Simulation summary

Mobile electrons in Ba₅Bi₂O₂ (barium bismuth oxide) in P4/mmm was studied in HSE06+SOC, where its Seebeck coefficient at 600 K (doping 1e+18 per cm³) equals -73 μV/K, its Seebeck coefficient at 600 K (doping 1e+19 per cm³) equals -206 μV/K and its Seebeck coefficient at 600 K (doping 1e+20 per cm³) equals -84 μV/K.
Within r²SCAN+SOC, free holes in ZnSnSbP in Cc (remark: The undoped crystal's own electrons and holes change the coefficient by 10 μV/K or more up to 10¹⁸ per cm³ at 600 K and up to 10¹⁹ at 900 K, and the second set's often at heavier doping and lower temperature too. Those values hang on the gap, and on giving electrons and holes the same relaxation time. r2SCAN usually makes a gap too narrow. HSE06 gives these bands a gap of 0.91 eV) is found to have a Seebeck coefficient at 600 K (doping 1e+18 per cm³) of 467 μV/K, a Seebeck coefficient at 600 K (doping 1e+19 per cm³) of 290 μV/K, a Seebeck coefficient at 600 K (doping 1e+20 per cm³) of 143 μV/K and a Seebeck coefficient at 600 K (doping 1e+21 per cm³) of 65 μV/K.
Within HSE06, free holes in neodymium oxyselenide (Nd₂O₂Se) in P3̄m1 is found to have a Seebeck coefficient at 600 K (doping 1e+18 per cm³) of 659 μV/K, a Seebeck coefficient at 600 K (doping 1e+19 per cm³) of 461 μV/K, a Seebeck coefficient at 600 K (doping 1e+20 per cm³) of 266 μV/K and a Seebeck coefficient at 600 K (doping 1e+21 per cm³) of 91 μV/K.
Holes in SrPdSi in P213 was studied in r²SCAN+SOC (remark: The undoped crystal's own electrons and holes change the coefficient by 10 μV/K or more up to 10²¹ per cm³ at 300 K, up to 10²¹ at 600 K and up to 10²¹ at 900 K, and the second set's often at heavier doping and lower temperature too. Those values hang on the overlap, and on giving electrons and holes the same relaxation time. HSE06 gives these bands no gap), where its Seebeck coefficient at 600 K (doping 1e+18 per cm³) equals 19 μV/K, its Seebeck coefficient at 600 K (doping 1e+19 per cm³) equals 19 μV/K, its Seebeck coefficient at 600 K (doping 1e+20 per cm³) equals 19 μV/K and its Seebeck coefficient at 600 K (doping 1e+21 per cm³) equals 19 μV/K.
Mobile electrons in perovskite sodium magnesium fluoride in Pnma was studied in HSE06+SOC, where its Seebeck coefficient at 600 K (doping 1e+18 per cm³) equals -505 μV/K, its Seebeck coefficient at 600 K (doping 1e+19 per cm³) equals -309 μV/K and its Seebeck coefficient at 600 K (doping 1e+20 per cm³) equals -132 μV/K.
Within HSE06+SOC, free holes in BiScTe₃ (bismuth scandium telluride) in R3m is found to have a Seebeck coefficient at 600 K (doping 1e+18 per cm³) of 15 μV/K, a Seebeck coefficient at 600 K (doping 1e+19 per cm³) of 89 μV/K and a Seebeck coefficient at 600 K (doping 1e+20 per cm³) of 122 μV/K.
Within r²SCAN+SOC, free holes in Bi₄V₂O₁₁ (bismuth vanadium oxide) in P1̄ is found to have a Seebeck coefficient at 600 K (doping 1e+18 per cm³) of 742 μV/K, a Seebeck coefficient at 600 K (doping 1e+19 per cm³) of 544 μV/K, a Seebeck coefficient at 600 K (doping 1e+20 per cm³) of 346 μV/K and a Seebeck coefficient at 600 K (doping 1e+21 per cm³) of 154 μV/K.
Within HSE06+SOC, free holes in elpasolite Cs₂NaScF₆ in Fm3̄m (remark: The holes are so heavy that they may hop rather than move in bands, which the calculation assumes) is found to have a Seebeck coefficient at 600 K (doping 1e+18 per cm³) of 869 μV/K, a Seebeck coefficient at 600 K (doping 1e+19 per cm³) of 671 μV/K, a Seebeck coefficient at 600 K (doping 1e+20 per cm³) of 472 μV/K and a Seebeck coefficient at 600 K (doping 1e+21 per cm³) of 276 μV/K.
Holes in CdGeO3 ilmenite in R-3 was studied in HSE06+SOC, where its Seebeck coefficient at 600 K (doping 1e+18 per cm³) equals 880 μV/K, its Seebeck coefficient at 600 K (doping 1e+19 per cm³) equals 681 μV/K, its Seebeck coefficient at 600 K (doping 1e+20 per cm³) equals 483 μV/K and its Seebeck coefficient at 600 K (doping 1e+21 per cm³) equals 286 μV/K.
Mobile electrons in gold monosulfide (AuS) in C2/m was studied in r²SCAN+SOC (remark: The undoped crystal's own electrons and holes change the coefficient by 10 μV/K or more up to 10¹⁸ per cm³ at 600 K and up to 10¹⁹ at 900 K, and the second set's often at heavier doping and lower temperature too. Those values hang on the gap, and on giving electrons and holes the same relaxation time. r2SCAN usually makes a gap too narrow. HSE06 gives these bands a gap of 1.00 eV), where its Seebeck coefficient at 600 K (doping 1e+18 per cm³) equals -481 μV/K, its Seebeck coefficient at 600 K (doping 1e+19 per cm³) equals -381 μV/K, its Seebeck coefficient at 600 K (doping 1e+20 per cm³) equals -192 μV/K and its Seebeck coefficient at 600 K (doping 1e+21 per cm³) equals -56 μV/K.
Within HSE06+SOC, free holes in barium metasilicate (BaSiO₃) in C2/c (remark: The holes are so heavy that they may hop rather than move in bands, which the calculation assumes) is found to have a Seebeck coefficient at 600 K (doping 1e+18 per cm³) of 788 μV/K, a Seebeck coefficient at 600 K (doping 1e+19 per cm³) of 590 μV/K, a Seebeck coefficient at 600 K (doping 1e+20 per cm³) of 392 μV/K and a Seebeck coefficient at 600 K (doping 1e+21 per cm³) of 198 μV/K.
Mobile electrons in Ni2In-type calcium hydride in P6₃/mmc was studied in HSE06+SOC, where its Seebeck coefficient at 600 K (doping 1e+18 per cm³) equals -610 μV/K, its Seebeck coefficient at 600 K (doping 1e+19 per cm³) equals -413 μV/K, its Seebeck coefficient at 600 K (doping 1e+20 per cm³) equals -222 μV/K and its Seebeck coefficient at 600 K (doping 1e+21 per cm³) equals -74 μV/K.
Free holes in sodium iodate (NaIO₃) in Pnma was studied in r²SCAN+SOC, where its Seebeck coefficient at 600 K (doping 1e+18 per cm³) equals 762 μV/K, its Seebeck coefficient at 600 K (doping 1e+19 per cm³) equals 564 μV/K, its Seebeck coefficient at 600 K (doping 1e+20 per cm³) equals 367 μV/K and its Seebeck coefficient at 600 K (doping 1e+21 per cm³) equals 182 μV/K.
Within HSE06+SOC, mobile electrons in KBe₂B₃O₇ in C2/c is found to have a Seebeck coefficient at 600 K (doping 1e+18 per cm³) of -513 μV/K, a Seebeck coefficient at 600 K (doping 1e+19 per cm³) of -316 μV/K and a Seebeck coefficient at 600 K (doping 1e+20 per cm³) of -138 μV/K.
Within r²SCAN+SOC, free holes in TlMo₃Te₃ (thallium molybdenum telluride) in P6₃/m (remark: The undoped crystal's own electrons and holes change the coefficient by 10 μV/K or more up to 10²⁰ per cm³ at 300 K, up to 10²⁰ at 600 K and up to 10²⁰ at 900 K, and the second set's often at heavier doping and lower temperature too. Those values, of which some even have their sign reversed, hang on the overlap, and on giving electrons and holes the same relaxation time. r2SCAN can close a real gap. HSE06 gives these bands no gap) is found to have a Seebeck coefficient at 600 K (doping 1e+18 per cm³) of 7 μV/K, a Seebeck coefficient at 600 K (doping 1e+19 per cm³) of 7 μV/K, a Seebeck coefficient at 600 K (doping 1e+20 per cm³) of 4 μV/K and a Seebeck coefficient at 600 K (doping 1e+21 per cm³) of -23 μV/K.
Mobile electrons in lead fluoride (PbF₂) in Fm3̄m was studied in r²SCAN+SOC, where its Seebeck coefficient at 600 K (doping 1e+18 per cm³) equals -689 μV/K, its Seebeck coefficient at 600 K (doping 1e+19 per cm³) equals -491 μV/K, its Seebeck coefficient at 600 K (doping 1e+20 per cm³) equals -295 μV/K and its Seebeck coefficient at 600 K (doping 1e+21 per cm³) equals -119 μV/K.
Within HSE06+SOC, mobile electrons in MgCd₂O₃ (magnesium cadmium oxide) in Cmc2₁ is found to have a Seebeck coefficient at 600 K (doping 1e+18 per cm³) of -418 μV/K, a Seebeck coefficient at 600 K (doping 1e+19 per cm³) of -227 μV/K and a Seebeck coefficient at 600 K (doping 1e+20 per cm³) of -79 μV/K.
Within r²SCAN+SOC, free holes in AgMgRhF₆ (silver magnesium rhodium fluoride) in P3̄1c (remark: The holes are so heavy that they may hop rather than move in bands, which the calculation assumes) is found to have a Seebeck coefficient at 600 K (doping 1e+18 per cm³) of 838 μV/K, a Seebeck coefficient at 600 K (doping 1e+19 per cm³) of 640 μV/K, a Seebeck coefficient at 600 K (doping 1e+20 per cm³) of 442 μV/K and a Seebeck coefficient at 600 K (doping 1e+21 per cm³) of 244 μV/K.
Mobile electrons in strontium stannate (SrSnO₃) in R3̄c was studied in HSE06+SOC, where its Seebeck coefficient at 600 K (doping 1e+18 per cm³) equals -438 μV/K, its Seebeck coefficient at 600 K (doping 1e+19 per cm³) equals -245 μV/K and its Seebeck coefficient at 600 K (doping 1e+20 per cm³) equals -88 μV/K.
Electrons in SmOBr in P4/nmm was studied in r²SCAN+SOC, where its Seebeck coefficient at 600 K (doping 1e+18 per cm³) equals -670 μV/K, its Seebeck coefficient at 600 K (doping 1e+19 per cm³) equals -474 μV/K, its Seebeck coefficient at 600 K (doping 1e+20 per cm³) equals -295 μV/K and its Seebeck coefficient at 600 K (doping 1e+21 per cm³) equals -157 μV/K.
Within HSE06+SOC, mobile electrons in Cu₂HgGeSe₃S in Cm is found to have a Seebeck coefficient at 600 K (doping 1e+18 per cm³) of -286 μV/K, a Seebeck coefficient at 600 K (doping 1e+19 per cm³) of -122 μV/K and a Seebeck coefficient at 600 K (doping 1e+20 per cm³) of -72 μV/K.
Within r²SCAN+SOC, free holes in 1T-hafnium ditelluride in P3̄m1 (remark: The undoped crystal's own electrons and holes change the coefficient by 10 μV/K or more up to 10²⁰ per cm³ at 300 K, up to 10²⁰ at 600 K and up to 10²¹ at 900 K, and the second set's often at heavier doping and lower temperature too. Those values, of which some even have their sign reversed, hang on the overlap, and on giving electrons and holes the same relaxation time. r2SCAN can close a real gap. HSE06 gives these bands no gap) is found to have a Seebeck coefficient at 600 K (doping 1e+18 per cm³) of -38 μV/K, a Seebeck coefficient at 600 K (doping 1e+19 per cm³) of -37 μV/K, a Seebeck coefficient at 600 K (doping 1e+20 per cm³) of -32 μV/K and a Seebeck coefficient at 600 K (doping 1e+21 per cm³) of 27 μV/K.
Within HSE06, mobile electrons in Ga₇Se₁₀ (gallium selenide) in R32 is found to have a Seebeck coefficient at 600 K (doping 1e+18 per cm³) of -619 μV/K, a Seebeck coefficient at 600 K (doping 1e+19 per cm³) of -424 μV/K, a Seebeck coefficient at 600 K (doping 1e+20 per cm³) of -250 μV/K and a Seebeck coefficient at 600 K (doping 1e+21 per cm³) of -93 μV/K.
Free holes in In₂Se₂S in C2/m was studied in r²SCAN+SOC, where its Seebeck coefficient at 600 K (doping 1e+18 per cm³) equals 723 μV/K, its Seebeck coefficient at 600 K (doping 1e+19 per cm³) equals 525 μV/K, its Seebeck coefficient at 600 K (doping 1e+20 per cm³) equals 327 μV/K and its Seebeck coefficient at 600 K (doping 1e+21 per cm³) equals 133 μV/K.
Within HSE06+SOC, mobile electrons in RhPSe in P2₁3 is found to have a Seebeck coefficient at 600 K (doping 1e+18 per cm³) of -796 μV/K, a Seebeck coefficient at 600 K (doping 1e+19 per cm³) of -598 μV/K, a Seebeck coefficient at 600 K (doping 1e+20 per cm³) of -400 μV/K and a Seebeck coefficient at 600 K (doping 1e+21 per cm³) of -212 μV/K.
Free holes in diopside-type CaMgGe₂O₆ was studied in r²SCAN+SOC, where its Seebeck coefficient at 600 K (doping 1e+18 per cm³) equals 763 μV/K, its Seebeck coefficient at 600 K (doping 1e+19 per cm³) equals 565 μV/K, its Seebeck coefficient at 600 K (doping 1e+20 per cm³) equals 367 μV/K and its Seebeck coefficient at 600 K (doping 1e+21 per cm³) equals 176 μV/K.
Electrons in TmMgSn in I4/mmm was studied in HSE06, where its Seebeck coefficient at 600 K (doping 1e+18 per cm³) equals -1 μV/K, its Seebeck coefficient at 600 K (doping 1e+19 per cm³) equals -1 μV/K, its Seebeck coefficient at 600 K (doping 1e+20 per cm³) equals -1 μV/K and its Seebeck coefficient at 600 K (doping 1e+21 per cm³) equals -3 μV/K.
Within HSE06+SOC, free holes in SrPdF₄ (strontium palladium fluoride) in I4/mcm (remark: The holes are so heavy that they may hop rather than move in bands, which the calculation assumes) is found to have a Seebeck coefficient at 600 K (doping 1e+18 per cm³) of 840 μV/K, a Seebeck coefficient at 600 K (doping 1e+19 per cm³) of 641 μV/K, a Seebeck coefficient at 600 K (doping 1e+20 per cm³) of 443 μV/K and a Seebeck coefficient at 600 K (doping 1e+21 per cm³) of 242 μV/K.
Within r²SCAN+SOC, free holes in rhombohedral tricalcium silicate in R3m is found to have a Seebeck coefficient at 600 K (doping 1e+18 per cm³) of 737 μV/K, a Seebeck coefficient at 600 K (doping 1e+19 per cm³) of 538 μV/K, a Seebeck coefficient at 600 K (doping 1e+20 per cm³) of 339 μV/K and a Seebeck coefficient at 600 K (doping 1e+21 per cm³) of 132 μV/K.
Within r²SCAN+SOC, mobile electrons in CaYCuTe₃ (calcium yttrium copper telluride) in P2₁/m (remark: The undoped crystal's own electrons and holes change the coefficient by 10 μV/K or more up to 10¹⁸ per cm³ at 600 K and up to 10¹⁹ at 900 K, and the second set's often at heavier doping and lower temperature too. Those values hang on the gap, and on giving electrons and holes the same relaxation time. r2SCAN usually makes a gap too narrow. HSE06 gives these bands a gap of 0.92 eV) is found to have a Seebeck coefficient at 600 K (doping 1e+18 per cm³) of -422 μV/K, a Seebeck coefficient at 600 K (doping 1e+19 per cm³) of -321 μV/K and a Seebeck coefficient at 600 K (doping 1e+20 per cm³) of -130 μV/K.
Within HSE06+SOC, free holes in BaGe₂F₆ in C2/c is found to have a Seebeck coefficient at 600 K (doping 1e+18 per cm³) of 699 μV/K, a Seebeck coefficient at 600 K (doping 1e+19 per cm³) of 500 μV/K, a Seebeck coefficient at 600 K (doping 1e+20 per cm³) of 304 μV/K and a Seebeck coefficient at 600 K (doping 1e+21 per cm³) of 122 μV/K.
Within r²SCAN+SOC, holes in Ba6SrZr(BO3)6 in R-3 (remark: The holes are so heavy that they may hop rather than move in bands, which the calculation assumes) is found to have a Seebeck coefficient at 600 K (doping 1e+18 per cm³) of 797 μV/K, a Seebeck coefficient at 600 K (doping 1e+19 per cm³) of 598 μV/K, a Seebeck coefficient at 600 K (doping 1e+20 per cm³) of 400 μV/K and a Seebeck coefficient at 600 K (doping 1e+21 per cm³) of 199 μV/K.